Calculated properties

1. Ti<sub>2</sub>Pt<sub>9</sub>Cu (P4/mmm, No. 123): r2SCAN volume-normalised absorption cross-section of a small spherical particle in water over 400–700 nm 8.0 μm²/μm³, volume-normalised absorption cross-section of a small spherical particle in water over 700–1350 nm 2.7 μm²/μm³
2. CaPd4ZnAl2 (R-3m): r2SCAN occupation n_4d per Pd atom 9.5, Pd 4d-band center vs. E<sub>F</sub> (occupied states) -3.47 eV, occupation n_3d per Zn atom 10, Zn 3d-band center vs. E<sub>F</sub> (occupied states) -7.63 eV, occupation n_3p per Al atom 2.4, Al 3p-band center vs. E<sub>F</sub> (occupied states) -3.21 eV
3. InAl<sub>2</sub>NP<sub>2</sub> (P3m1, No. 156), at 8 GPa: PET-OMat-S (machine-learned potential) lattice thermal conductivity at 300 K, averaged over x, y and z 29.74 W m⁻¹ K⁻¹, κ<sub>L</sub> perpendicular to c at 300 K 34.67 W m⁻¹ K⁻¹, phonon thermal conductivity along the c-axis at 300 K 19.87 W m⁻¹ K⁻¹, direction-averaged lattice contribution to the thermal conductivity at 300 K with every element isotopically pure 29.79 W m⁻¹ K⁻¹
4. TaW (P2<sub>1</sub>/m, No. 11): PBEsol with spin–orbit coupling rms Fermi velocity 0.66 ×10⁶ m/s, ħω_ln 16 meV, root-mean-square phonon energy ħω_2 weighted by electron–phonon coupling 18 meV, λ⟨ω²⟩ 120 meV², phonon energy at which the cumulative electron-phonon coupling λ(ω) reaches half its total 18 meV, energy of the highest-frequency phonon mode 26 meV
5. BiGeSbO<sub>6</sub> (P312, No. 149): r2SCAN nearest-neighbour bond length d(Ge–O) 1.90 angstrom, nearest-neighbour bond length d(Sb–O) 1.98 angstrom, nearest-neighbour bond length d(Bi–O) 2.39 angstrom
6. LaY<sub>2</sub>Se<sub>3</sub> (P-3m1, No. 164): r2SCAN+rVV10 theoretical bandgap 0.00 eV
7. Ba4Ag2N (P21/m): r2SCAN ω<sub>p</sub> 1.77 eV, rms Fermi velocity ⟨v_F²⟩^(1/2) 2.93 ×10⁵ m/s, ρ<sub>0</sub> × λ 48.3 ×10⁻¹⁶ Ω m², ħω_p,min 1.24 eV, highest plasma frequency ω<sub>p</sub> in any direction 2.23 eV, product of bulk resistivity and mean free path (ρ<sub>0λ</sub>) along the optimal axis 28.6 ×10⁻¹⁶ Ω m²
8. InAl2BN4 (P2/m): r2SCAN volume 9.2 A^3/atom
9. Hg<sub>2</sub>C<sub>2</sub>P<sub>3</sub>N (P2<sub>1</sub>, No. 4): rVV10 (remark: doubtful) m<sub>h</sub>* (harmonic average over directions) 0.407 mₑ
10. PbSc<sub>3</sub>(BO<sub>3</sub>)<sub>4</sub> (R32, No. 155): r2SCAN net spin magnetisation including spin-orbit coupling 0.75 μB per formula unit
11. RhAs3 (Im-3), (100) surface, ending in half a plane of As over As and Rh: r2SCAN tensile surface stress τ averaged over in-plane directions 1.0 N/m
12. BaAm(PO<sub>4</sub>)<sub>2</sub> (C2/c, No. 15): HSE06 theoretical bandgap 2.06 eV